Calculated properties

| formula | space group | system | theory | remark | result |
|---|---|---|---|---|---|
| tetragonal Al$_4$CuCo$_5$ | P4/mmm, tetragonal | - | PET-OMat-S (machine-learned potential) | without LO-TO splitting | highest zone-center phonon frequency 396 cm⁻¹ |
| triclinic W$_2$V$_2$O$_{11}$ | P-1, triclinic | - | r2SCAN | without LO-TO splitting | highest zone-center phonon frequency 1076 cm⁻¹ |
| orthorhombic PbSn$_3$Co$_2$ | Fmm2, orthorhombic | pressure: 8 GPa | rev-vdW-DF2 | - | density of states within about 0.2 eV of the Fermi level 0.499 states/eV per atom |
| CoWO4(CO2) | Pc, No. 7 | - | r2SCAN+U+rVV10 | - | formation energy -1.75 eV per atom |
| a-AlPO$_4$ gate dielectric on GaN | - | - | dielectric-dependent PBE0 | a learned potential made the glass | computed insulator gap 9.06 eV |
| tetragonal PdPt$_2$Co | P4/mmm, tetragonal | - | PBEsol | - | longitudinal speed of sound in a polycrystal 4.839 km/s; transverse speed of sound in a polycrystal 2.519 km/s; elastic Debye temperature 349.3 K |
| monoclinic IrLa$_4$Ge$_2$ | C2/m, monoclinic | - | r2SCAN | - | elastic constant (C11) 73.2 GPa; elastic constant (C12) 41.9 GPa; elastic constant (C13) 40.1 GPa; elastic constant (C22) 105 GPa; elastic constant (C23) 52.8 GPa; elastic constant (C33) 101 GPa |
| cubic GaAuBa | P2$_1$3, cubic | - | r2SCAN+SOC | The undoped crystal's own electrons and holes change the coefficient by 10 μV/K or more up to 10²¹ per cm³ at 300 K, up to 10²¹ at 600 K and up to 10²¹ at 900 K, and the second set's often at heavier doping and lower temperature too. Those values hang on the overlap, and on giving electrons and holes the same relaxation time. r2SCAN can close a real gap. HSE06 gives these bands no gap | undoped conductivity over relaxation time (300 K) 68 ×10¹⁸ per Ω m s; undoped conductivity over relaxation time (600 K) 69 ×10¹⁸ per Ω m s; undoped conductivity over relaxation time (900 K) 71 ×10¹⁸ per Ω m s |
| cubic YLa$_3$O | Pm-3m, cubic | pressure: 1.5 GPa | LDA | - | lowest optical phonon at the zone centre (negative if imaginary) 91.29 cm⁻¹ |
| MgZn3Se4 | I-42m | N on Se's site, in the growth that favours it most | r2SCAN with HSE06 band edges | further charges may be stable | formation energy with Fermi level in mid gap 1.76 eV |
| tetragonal NbCs$_2$I$_2$Br$_4$ | I4/mmm, tetragonal | - | r2SCAN+rVV10 | - | electron mass (in the ab plane) 2.5 m_e; electron mass (along c) 1.3 m_e |
| tetragonal Au$_2$YLa$_2$ | P4/mbm, tetragonal | - | r2SCAN | - | bulk modulus 65 GPa |
| monoclinic NbLuO$_4$ | P2/c, monoclinic | - | r2SCAN | - | nearest neighbours (Nb–O) 1.86 Å; nearest neighbours (Lu–O) 2.27 Å |
| monoclinic EuBaSiS$_4$ | P2$_1$/m, monoclinic | - | r2SCAN+rVV10 shifted to the HSE06 gap | - | refractive index at 589 nm (at 38° from a) 2.24; refractive index at 589 nm (along b) 2.25; refractive index at 589 nm (at 20° from c) 2.33 |
| orthorhombic K$_2$S$_5$ | P2$_1$2$_1$2$_1$, orthorhombic | - | r2SCAN+rVV10 | - | electron density of states mass 2.2 m_e; effective density of conduction states at 300 K 8.4e+19 per cm³; distance to the next conduction band 0.02 eV; hole mass 4.1 m_e; hole density of states mass 5.3 m_e; effective density of valence states at 300 K 3.1e+20 per cm³ |
| Pm-3m HoTl(100) on I4/mmm Ba2PbO4(001) | - | - | r2SCAN+rVV10 | - | shortest distance across 2.08 Å; interface dipole 1.14 eV |